Computed values

Q: What does r2SCAN+U+rVV10 give for Na<sub>2</sub>CeMnCl<sub>8</sub> in #10?
A: The E<sub>form</sub> is -1.99 eV per atom.

Task: estimate the PBEsol result for Ca<sub>6</sub>PdAu<sub>5</sub> in #65.
Answer: E<sub>form</sub> -0.73 eV per atom

Task: estimate the r2SCAN result for GaPO<sub>2</sub>S<sub>2</sub> in #1.
Answer: E<sub>form</sub> -1.37 eV per atom

Q: What does optB88-vdW give for ZrTa<sub>3</sub>Al<sub>2</sub>C<sub>2</sub> in #156?
A: The E<sub>form</sub> is -0.65 eV per atom.

Task: estimate the r2SCAN result for 4H-Cu in P63/mmc.
Answer: E<sub>form</sub> 0.00 eV per atom

Q: What does r2SCAN give for Ba2Sr3In5Sn in P-6m2?
A: The E<sub>form</sub> is -0.60 eV per atom.

Q: What does r2SCAN+SOC give for Sc<sub>3</sub>Au<sub>2</sub>Zn<sub>4</sub> in #12?
A: The E<sub>form</sub> is -0.61 eV per atom.

Task: estimate the r2SCAN+rVV10 result for SbTe2Se6 in P-1.
Answer: E<sub>form</sub> 0.01 eV per atom

Q: What does r2SCAN+rVV10 give for Ga<sub>2</sub>SiO<sub>5</sub> in #62?
A: The E<sub>form</sub> is -2.47 eV per atom.

Task: estimate the r2SCAN+rVV10 result for C<sub>20</sub>H<sub>13</sub>N<sub>3</sub>S in #2.
Answer: E<sub>form</sub> 0.06 eV per atom

Q: What does r2SCAN give for α-CaGe<sub>2</sub>?
A: The E<sub>form</sub> is -0.56 eV per atom.

Task: estimate the PBEsol result for Sc<sub>2</sub>TiRu<sub>3</sub>Si<sub>3</sub> in #38.
Answer: E<sub>form</sub> -0.94 eV per atom

Task: estimate the r2SCAN result for BaMg<sub>2</sub>ZnGe in #107.
Answer: E<sub>form</sub> -0.39 eV per atom

Task: estimate the RPA@r2SCAN result for Hf<sub>2</sub>Cr<sub>3</sub>Mn in #166.
Answer: E<sub>form</sub> -0.19 eV per atom

Task: estimate the r2SCAN result for CaZn<sub>7</sub>O<sub>8</sub> in #156.
Answer: E<sub>form</sub> -1.79 eV per atom

Task: estimate the r2SCAN result for SrCuZnF<sub>7</sub> in #74.
Answer: E<sub>form</sub> -2.70 eV per atom